Simulation summary

Bi2 Hf2 Ti3 (C2/m, #12) by r2SCAN -> NN Ti–Bi separation 2.85 angstrom, NN Hf–Ti separation 2.96 angstrom
O7 Sr1 V2 Zn1 (P21/c, #14) by r2SCAN -> NN V–O separation 1.65 angstrom, NN Zn–O separation 1.95 angstrom, NN Sr–O separation 2.52 angstrom
Ag1 Ce1 Sb2 (P4/nmm, #129) by r2SCAN+rVV10 -> NN Ag–Sb separation 2.87 angstrom, smallest antimony–antimony separation d_min 3.08 angstrom, NN Ce–Sb separation 3.23 angstrom
Cr1 N1 O5 Ta2 (C2/m, #12) by r2SCAN+U -> NN Ta–N separation 1.92 angstrom, NN Ta–O separation 1.97 angstrom, NN Cr–O separation 2.00 angstrom, NN Cr–N separation 2.02 angstrom
C8H9NO (P-1) by r2SCAN+rVV10 -> NN H–N separation 1.03 angstrom, NN C–H separation 1.08 angstrom, NN C–O separation 1.24 angstrom, smallest carbon–carbon separation d_min 1.39 angstrom
Co2 O16 P5 (P2/c, #13) by r2SCAN+U -> NN P–O separation 1.49 angstrom, NN Co–O separation 1.87 angstrom
Fe1 La1 Y2 (Pnma, #62) by r2SCAN -> NN La–Fe separation 2.40 angstrom, NN Y–Fe separation 2.89 angstrom
CaMgAu (P4/nmm) by r2SCAN -> NN Mg–Au separation 2.79 angstrom, NN Ca–Au separation 3.16 angstrom
Ca1 Ge2 Mn1 Ru1 (I-4m2, #119) by r2SCAN -> NN Mn–Ge separation 2.47 angstrom, NN Ru–Ge separation 2.47 angstrom, NN Ca–Ge separation 3.15 angstrom
C12H13CdCl2N5 (P-1, #2) by r2SCAN+rVV10 -> NN C–H separation 1.08 angstrom, smallest nitrogen–nitrogen separation d_min 1.30 angstrom, NN C–N separation 1.33 angstrom, NN Cd–N separation 2.28 angstrom, NN H–Cl separation 2.39 angstrom, NN Cd–Cl separation 2.47 angstrom
YIrAsO (P4/nmm) by r2SCAN -> NN Y–O separation 2.26 angstrom, NN Ir–As separation 2.45 angstrom
Mo1 O12 P4 (P-1, #2) by r2SCAN+U -> NN P–O separation 1.45 angstrom, NN Mo–O separation 1.98 angstrom
Mn1 Ru5 V4 (P4/mmm, #123) by r2SCAN -> NN V–Ru separation 2.51 angstrom, NN Mn–Ru separation 2.67 angstrom
TaPd2Se3 (P21/m) by r2SCAN+rVV10 -> NN Pd–Se separation 2.46 angstrom, NN Ta–Se separation 2.54 angstrom
Br6 Ca1 Na1 Sm1 (P-31c, #163) by r2SCAN+rVV10 -> NN Sm–Br separation 2.85 angstrom, NN Ca–Br separation 2.88 angstrom, NN Na–Br separation 2.98 angstrom
H2 I1 Tb1 (R-3m, #166) by r2SCAN+rVV10 -> NN Tb–H separation 2.23 angstrom, NN Tb–I separation 3.10 angstrom
Tl2UPu2Se6 (C2/m) by r2SCAN+rVV10 -> NN U–Se separation 2.83 angstrom, NN Pu–Se separation 2.90 angstrom, NN Tl–Se separation 3.29 angstrom
C16H14N4NiO6S4 (P-1, #2) by r2SCAN+rVV10 -> NN C–S separation 1.72 angstrom, NN Ni–S separation 2.16 angstrom
KBiF6 (Ia-3) by r2SCAN -> NN Bi–F separation 2.00 angstrom, NN K–F separation 2.66 angstrom
Ga3 Pt12 Sb1 (P4/mmm, #123) by r2SCAN -> NN Pt–Ga separation 2.71 angstrom, smallest platinum–platinum separation d_min 2.75 angstrom, NN Pt–Sb separation 2.79 angstrom
Cs2 Hf1 S6 U1 (R-3m, #166) by r2SCAN+rVV10 -> NN Hf–S separation 2.50 angstrom, NN U–S separation 2.55 angstrom, NN Cs–S separation 3.61 angstrom
Br1 H1 Lu1 (R-3m, #166) by r2SCAN+rVV10 -> NN Lu–H separation 2.11 angstrom, NN Lu–Br separation 2.81 angstrom
Cr12 Ga2 S24 Zn3 (I-4m2, #119) by r2SCAN -> NN Ga–S separation 2.27 angstrom, NN Zn–S separation 2.32 angstrom, NN Cr–S separation 2.34 angstrom
Ba1 Cu2 F8 Rb1 (I-4, #82) by r2SCAN -> NN Cu–F separation 1.78 angstrom, NN Ba–F separation 2.61 angstrom, NN Rb–F separation 2.85 angstrom
Ba2 Ir1 Pt1 Sr6 (Fm-3m, #225) by r2SCAN -> NN Sr–Ir separation 2.99 angstrom, NN Sr–Pt separation 3.06 angstrom, NN Ba–Sr separation 4.28 angstrom
BaAl(BO3)F2 (P63/m) by r2SCAN -> NN B–O separation 1.37 angstrom, NN Al–O separation 1.79 angstrom, NN Al–F separation 1.84 angstrom, NN Ba–F separation 2.87 angstrom
Ag1 Cl1 I1 Tl1 (P3m1, #156) by r2SCAN+rVV10 -> NN Ag–Cl separation 2.56 angstrom, NN Ag–I separation 2.83 angstrom, NN Tl–Cl separation 3.02 angstrom